Calculated properties

At the PET-OMat-S (machine-learned potential) level, ScPdF6 (space group P-1, triclinic) shows a minimum optical phonon frequency ω_min at the Γ point (imaginary modes negative) of 93.91 cm⁻¹.
According to r²SCAN+U, MgV2O4 (space group P-1) has a bulk modulus B0 of 149 GPa.
According to r²SCAN, Y6Zn2Bi (space group Immm) has a mean Bader basin volume V_Bader of Y of 23.4 Å^3, a mean Bader basin volume V_Bader of Zn of 32.3 Å^3 and a mean Bader basin volume V_Bader of Bi of 47.9 Å^3.
At the r²SCAN level, Ta3GaB2 (space group P6_3/mmc, hexagonal) shows a per-atom electron population of the occupied Ta(5d) states of 3.9, a centre of gravity of the occupied Ta 5d states with respect to the Fermi energy of -3.01 eV, a per-atom electron population of the occupied Ga(4s) states of 1.2, a centre of gravity of the occupied Ga 4s states with respect to the Fermi energy of -6.29 eV, a per-atom electron population of the occupied Ga(4p) states of 2.2 and a centre of gravity of the occupied Ga 4p states with respect to the Fermi energy of -2.79 eV.
At the r²SCAN0 level, LiFeZr2O6 (space group R3, rhombohedral) shows a calculated energy band gap of 5.17 eV.
According to r²SCAN, LuSc2Pd4Si4 (space group Immm, orthorhombic) has a volume-specific absorption cross-section σ_abs/V of a small sphere in H₂O (400–700 nm) of 13 μm²/μm³ and a volume-specific absorption cross-section σ_abs/V of a small sphere in H₂O (700–1350 nm) of 4.9 μm²/μm³.
According to r²SCAN, Ca2CuBe2P3 (space group P63/mmc) has an optical reflectivity R at 450 nm of 39 %, an optical reflectivity R at 550 nm of 39 %, an optical reflectivity R at 633 nm of 35 % and an optical reflectivity R at 650 nm of 34 %.
According to r²SCAN+U, MnGa2O4 (space group I-4, tetragonal) has a bulk modulus B0 of 94 GPa.